At the PBEsol level, As1 Br2 Sb1 Sr4 [I-4m2] shows an elastic constant C33 of 39.64 GPa, an elastic constant C44 of 13.30 GPa, a Poisson's ratio (Hill average) of 0.239, a longitudinal speed of sound in a polycrystal of 3.498 km/s, a transverse speed of sound in a polycrystal of 2.049 km/s and an elastic Debye temperature of 210.2 K.
According to EV93, Br6 Cs1 Ga1 [P1] (remark: doubtful) has a mean electron effective mass of 3.14 electron masses.
According to r2SCAN, Al1 Cs3 Ge2 O7 [C2/c] has an elastic constant (C11) of 53.8 GPa, an elastic constant (C12) of 24.2 GPa, an elastic constant (C13) of 26.0 GPa, an elastic constant (C22) of 46.3 GPa, an elastic constant (C23) of 14.8 GPa and an elastic constant (C33) of 79.8 GPa.
According to SOGGA11, Hg2 S2 Se1 Zn1 [Cmc21] has a volume of 27.2 Å³ per atom.
In the lab, bulk ErMnO3 (hexagonal, P63cm) shows a band gap of 1.6 eV (approximate value). At the PBEsol+DMFT level, the (001) surface of ErMnO3 [Pnma] (5.2 Å film) (remark: 4f levels left out) shows a theoretical band gap of 2.39 eV.
At the r2SCAN+rVV10 level, B2 Rh3 Tb1 [P6/mmm] shows a density of 10.44 g/cm³, an energy above competing phases of -7 meV/atom and a states at Fermi level of 0.36 per eV per atom.
At the HSE06 level, Ba2PtCuSb2 [P-6m2] shows an elastic constant C33 of 76.85 GPa, an elastic constant C44 of 26.20 GPa, a Poisson's ratio (Hill average) of 0.280, a longitudinal speed of sound in a polycrystal of 3.563 km/s, a transverse speed of sound in a polycrystal of 1.970 km/s and an elastic Debye temperature of 211.1 K.
At the HSE06 level, a neutral Ar interstitial (Ar_i) in Cr2 Ga1 Se4 [Fd-3m] (28-atom simulation cell) shows a density of states within about 0.4 eV of the Fermi level of 0.166 states/eV per atom, a spin polarisation near the Fermi level of 74.52 %, a net spin moment of the cell of 25.56 μB and a largest spin moment on one atom of 3.374 μB.
At the r2SCAN+rVV10 level, Ni1 S3 Sn1 Zr1 [P21/m] shows an exfoliation energy of 26.4 meV/Å², an exfoliation energy of 81 meV/atom and a layer ionisation energy of 4.75 eV.
At the MS2 level, Al1 Cu4 Ti1 [F-43m] (remark: doubtful: it includes the strain energy of another functional's geometry) shows a formation energy of -0.14 eV per atom.
According to r2SCAN, the (10-1) surface of AgSbSO2F6 [P21/c] (ending in 4 F over F) has a surface energy of 0.12 J/m².
According to r2SCAN, Al1 Au4 Mn1 [C2/m] (remark: metallic, and in good metals electrons carry most of the heat) has a bulk over shear modulus of 4.45, a longitudinal sound speed of 3.52 km/s, a transverse sound speed of 1.46 km/s, a mean sound speed of 1.65 km/s, a Debye temperature of 193 K and a minimum lattice thermal conductivity of 0.55 W/(m K).
According to r2SCAN+rVV10, S1 Sb1 Se1 Tl1 [P-1] has a hole mass (at 20° from b) of 0.33 m_e, a hole mass (at 21° from [11−1]) of 0.60 m_e and a hole mass (at 5° from [101]) of 1.0 m_e.
According to r2SCAN, O5 Pu1 Sr1 Zn1 [C2/c] has a volume of 15.2 Å³ per atom.
At the r2SCAN+rVV10 level, Co2AlSi2(01-11) grown on platinum diselenide (0001) shows a work of separation of 0.798 J/m², a shortest distance across of 2.34 Å and a contact potential of -0.280 eV.
According to r2SCAN, Sr3AlN3 [P63/m] (at 300 K) has a frequency below which heat is carried (50%) of 51 cm-1 and a frequency below which heat is carried (90%) of 121 cm-1.
According to r2SCAN, thulium orthophosphate [I41/amd] has a hole mass (in the ab plane) of 2.2 m_e and a hole mass (along c) of 8.1 m_e.
As measured, Tb (P63/mmc) has a C33 of 72.25 GPa (α, hcp, single crystal, 300 K, adiabatic) and a C44 of 21.8 GPa (hexagonal, single crystal, 298 K). At the BLYP level, hcp Tb [P63/mmc] shows an elastic constant C33 of 73.9 GPa, an elastic constant C44 of 19.3 GPa and an elastic constant C66 of 22.0 GPa.
According to r2SCAN, a Ge2 Ni3(100) slab [Pmma] (terminated by half a layer of NiGe2, with 2 Ni beneath) has a work function of 4.54 eV.
According to r2SCAN, ZnIn2O4 [Pnma] has a highest phonon frequency of 732 cm-1, a highest longitudinal phonon frequency at gamma of 732 cm-1, a mean phonon frequency of 320 cm-1, a Debye temperature of the mean phonon frequency of 613 K, a widest phonon gap of 0 cm-1 and a zero point energy of 59.4 meV/atom.
According to r2SCAN, a Ca1 La1 N2 Rh2(100) slab [P-4m2] (Rh2N-terminated, with CaLaN beneath) has a work function of 4.64 eV.
At the HSE06 level, Mn1 O7 P2 V1 [C2] shows a theoretical band gap of 3.55 eV.
At the r2SCAN level, NbRhB3 [Cmcm] shows a reflectance (450 nm) of 52 %, a reflectance (550 nm) of 56 %, a reflectance (633 nm) of 55 % and a reflectance (650 nm) of 55 %.
According to r2SCAN+rVV10, tungsten disilicide (001) grown on Cu2SiS3(010) (remark: this method failed a lab check: work of separation) has a work of separation of 1.50 J/m².
At the r2SCAN+rVV10 level, C10H8N2O2 [Pc] shows a mean Bader basin volume (C) of 9.6 Å³, a mean Bader basin volume (H) of 5.1 Å³, a mean Bader basin volume (O) of 17.1 Å³ and a mean Bader basin volume (N) of 13.0 Å³.
At the r2SCAN+SOC level, the (110) surface of W2MoGe2Si4 [I4mm] (9.1 Å film) shows a theoretical band gap of 0.00 eV.
At the r2SCAN level, Au1 Rh1 S3 Sn1 [Cmcm] shows a density of 6.98 g/cm³.
At the r2SCAN level, the (001) surface of Ti2CN [P4/mmm] (ending in TiN over TiC) shows a work function of 2.90 eV.
According to r2SCAN, Ca5 S6 Sn1 [C2/m] has an electron density of states mass of 0.99 m_e, an effective density of conduction states at 300 K of 2.5e+19 per cm³, a distance to the next conduction band of 0.64 eV, a hole mass of 2.8 m_e, a hole density of states mass of 4.5 m_e and an effective density of valence states at 300 K of 2.4e+20 per cm³.
At the r2SCAN+U level, Ba1 Mn2 O9 P2 [C2] (remark: the magnetic order is undecided) shows a net magnetic moment of 0.57 μB per atom.
At the r2SCAN level, Mn6 Pd1 Rh5 [Cmmm] shows a net magnetic moment of 0.00 μB per atom.
At the r2SCAN level, Cr1 Ga4 Ru5 [P4/mmm] shows a theoretical band gap of 0.00 eV.